Crystal, Space group, System, Method, Remark, Result, lab value
AlCoCuSe₄, "P4₁22, No. 91", -, r²SCAN, "metallic, and in good metals electrons carry most of the heat", bulk over shear modulus 2.82; longitudinal sound speed 4.72 km/s; transverse sound speed 2.32 km/s; mean sound speed 2.60 km/s; Debye temperature 290 K; minimum lattice thermal conductivity 0.73 W/(m K), -
monoclinic Pb₃P₂O₈, "C2/c, No. 15", -, r²SCAN shifted to the HSE06 gap + spin-orbit coupling, -, refractive index at long wavelengths 2.05; electronic permittivity 4.21; refractive index at 589 nm 2.10; birefringence at long wavelengths 0.032; birefringence at 589 nm 0.037; Abbe number 28, refractive index 1.97
Ni₄Sc₃As₄, "Immm, No. 71", -, r²SCAN, -, elastic constant (C11) 240 GPa; elastic constant (C12) 111 GPa; elastic constant (C13) 82.0 GPa; elastic constant (C22) 192 GPa; elastic constant (C23) 84.5 GPa; elastic constant (C33) 274 GPa, -
Ga₂Au₆Mn, "C2/c, No. 15", -, r²SCAN, -, field gradient Vzz (Mn) 1.62 ×10²¹ V/m²; field gradient's asymmetry (Mn) 0.95; quadrupole coupling size (Mn) 12.9 MHz; highest NQR line (Mn) 3.45 MHz; field gradient Vzz (Ga) -4.64 ×10²¹ V/m²; field gradient's asymmetry (Ga) 0.27, -
NiAl4Sn, P4/mmm, -, PET-OMat-S (machine-learned potential), -, lowest optical phonon at the zone centre (negative if imaginary) 85.83 cm⁻¹, -
Cd₂Si₂AsP₃, "C2, No. 5", at 600 kelvin, r²SCAN, -, lattice thermal conductivity (a) 4.5 W/(m K); lattice thermal conductivity (b) 4.4 W/(m K); lattice thermal conductivity (c) 4.7 W/(m K), -
Sc6IrO12, R-3, "(11-20) surface, ending in Sc over O", r²SCAN, -, filled surface states above valence top 0.18 eV; tensile surface stress averaged over directions 0.4 N/m, -
Cu₄O₉P₂, "P1̄, No. 2", -, r²SCAN, -, distance to the next valence band of its spin 0.00 eV, -
TiNbCr, Imma, -, r²SCAN, -, plasma frequency 2.92 eV; rms Fermi velocity 2.38 ×10⁵ m/s; resistivity times mean free path 15.4 ×10⁻¹⁶ Ω m²; lowest plasma frequency 1.99 eV; highest plasma frequency 3.69 eV; resistivity times mean free path along best axis 10.8 ×10⁻¹⁶ Ω m², -
Zr6Bi2P, P-62m, -, r²SCAN, -, bulk modulus 113 GPa, -
Al₆Zn₆ScY₂, "Fmmm, No. 69", -, PBEsol, -, density of states within about 0.4 eV of the Fermi level 0.285 states/eV per atom, -
CuRh₄Ca₂Sb₃, "P4̄m2, No. 115", -, r²SCAN, -, mean Bader basin volume (Ca) 14.0 Å³; mean Bader basin volume (Rh) 21.8 Å³; mean Bader basin volume (Cu) 14.8 Å³; mean Bader basin volume (Sb) 23.2 Å³, -
Pb₅Sn₃O₁₂, "P1, No. 1", (001)-plane biaxial strain: +1%, r²SCAN, -, lattice constant a 5.600 Å; lattice constant b 7.607 Å; lattice constant c 7.709 Å; density 8.731 g/cm³; mean distance to the nearest neighbour 2.124 Å; shortest distance from O to its first shell of neighbours 2.014 Å, -
Sn2SiGe5, Cm, -, GFN1-xTB (tight binding), -, lowest optical phonon at the zone centre (negative if imaginary) 33.11 cm⁻¹, -
Ru₃V₂Sb, "P3̄m1, No. 164", -, PBEsol, -, density 10.27 g/cm³; energy above competing phases 128 meV/atom; states at Fermi level 1.35 per eV per atom, -
zirconium disilicide (001) (Cmcm)/neodymium niobate (010) (C2/c), -, -, r²SCAN+rVV10, this method failed a lab check: work of separation, work of separation 1.06 J/m², -